Simulation summary

Within r2SCAN+rVV10, In$_3$IBr$_2$ in No. 139 is found to have an electron density of states mass of 0.76 m_e, an effective density of conduction states at 300 K of 1.7e+19 per cm³, a distance to the next conduction band of 0.37 eV, a hole mass of 0.27 m_e, a hole density of states mass of 0.74 m_e and an effective density of valence states at 300 K of 1.6e+19 per cm³. Within r²SCAN, HfCrSn$_2$ in No. 129 is found to have a volume of 20.7 Å³ per atom. Within r²SCAN, TiIr in No. 65 is found to have a states at Fermi level with spin-orbit coupling of 0.65 per eV per atom and a cohesive energy with spin-orbit coupling of 6.47 eV/atom. Within PBE0, a P–Y defect pair (P$_{Si}$–Y$_{Hf}$) in zircon-type hafnium(IV) silicate (remark: some electrons of P_Si–Y_Hf(-4) may be the host's own; P_Si–Y_Hf(-4) may not be converged; some electrons of P_Si(-3) may be the host's own) is found to have a binding energy (positive if they attract) (P_Si(-3) + Y_Hf(-1) → P_Si–Y_Hf(-4)) of -0.63 eV. Y$_4$CoSc$_3$W$_4$O$_{24}$ in No. 1 was studied in r2SCAN+rVV10, where its density equals 6.44 g/cm³, its energy above competing phases equals 43 meV/atom and its cohesive energy equals 6.90 eV/atom. Hole transport in In$_3$SbS$_6$ in No. 11 was studied in HSE06 + SOC, where its highest power factor over relaxation time (300 K) equals 8.6 ×10¹⁰ W/(m K² s), its highest power factor over relaxation time (600 K) equals 16 ×10¹⁰ W/(m K² s) and its highest power factor over relaxation time (900 K) equals 21 ×10¹⁰ W/(m K² s). Within r²SCAN, LaNiP in No. 187 is found to have a formation energy of -1.26 eV per atom. Within HSE, the (101) Pd$_3$ZnIn$_2$ surface in No. 123 (12.0 Å thick) (remark: doubtful: it includes the strain energy of another functional's geometry) is found to have a surface energy of 1.31 J/m². Within r²SCAN, TiTa$_5$Sn$_2$ in No. 115 is found to have a plasma frequency of 2.84 eV, a rms Fermi velocity of 2.29 ×10⁵ m/s, a resistivity times mean free path of 15.8 ×10⁻¹⁶ Ω m², a lowest plasma frequency of 2.75 eV, a highest plasma frequency of 3.01 eV and a resistivity times mean free path along best axis of 14.4 ×10⁻¹⁶ Ω m². monoclinic Pd$_7$Se$_2$(001)/hexagonal Hf$_5$Al$_3$N(10$\bar{1}$0) was studied in r2SCAN+rVV10, where its work of separation equals 4.19 J/m², its shortest distance across equals 2.35 Å and its contact potential equals 0.25 eV. FeNi$_{12}$As$_3$ in No. 123 was studied in r²SCAN, where its volume equals 11.2 Å³ per atom. Ag3AsSe4 in P-43m was studied in BLYP, where its bulk modulus equals 37 GPa. Within r2SCAN+rVV10 with HSE06 band edges, the trigonal SrZn$_2$P$_2$(0001)/orthorhombic La$_2$TiO$_5$(001) heterojunction is found to have a valence offset (film less substrate) of 2.90 eV and a conduction offset (film less substrate) of -0.75 eV. Within HSE, a neutral Sb-site vacancy (4-fold site) in Ba$_2$ScPd$_4$Sb$_3$ in No. 115 (30-atom host supercell) is found to have a density of states within about 0.4 eV of the Fermi level of 0.477 states/eV per atom. Within r2SCAN+SOC, Au$_3$VS$_3$Se in No. 160 is found to have a hole mass (harmonic mean over directions) of 0.530 m_e. Within HSE, K2IF7 in C2/c is found to have a theoretical band gap of 4.97 eV. Within r²SCAN, Cd$_2$Sn$_2$Sb$_3$N in No. 5 is found to have a formation energy of 0.07 eV per atom. Within r2SCAN + SOC, electrons in NaCl·2H2O in P21/c is found to have a Seebeck coefficient at 600 K (doping 1e+18 per cm³) of -489 μV/K, a Seebeck coefficient at 600 K (doping 1e+19 per cm³) of -294 μV/K and a Seebeck coefficient at 600 K (doping 1e+20 per cm³) of -121 μV/K. Within r²SCAN, ThTcAsN in No. 129 is found to have a net magnetic moment of 0.20 μB per atom. the interface of La$_{0.5}$Y$_{0.5}$ScO$_3$ with K$_{0.5}$Ag$_{0.5}$TaO$_3$, (001) orientation, at the in-plane lattice constant of SrTiO$_3$ was studied in a dielectric-dependent hybrid + SOC, where its hole barrier from the first layer into the second equals -0.331 eV, its theoretical first layer's gap equals 6.366 eV and its theoretical second layer's gap equals 3.496 eV. A C–C defect pair (C$_{S}$–C$_{S}$) in molybdenite (molybdenum(IV) sulfide) in No. 194 was studied in HSE (remark: shallow levels aren't counted), where its highest stable charge equals 0 e and its lowest stable charge equals -2 e. FeIr$_7$ in No. 225 was studied in r²SCAN, where its net magnetic moment equals 0.00 μB per atom. Within HSE, C$_{32}$H$_{34}$N$_4$O$_6$ in No. 2 is found to have a theoretical band gap of 2.57 eV. Within r²SCAN, Sc$_3$Cu$_2$In in No. 123 is found to have a states at the Fermi level of 0.65 per eV per atom.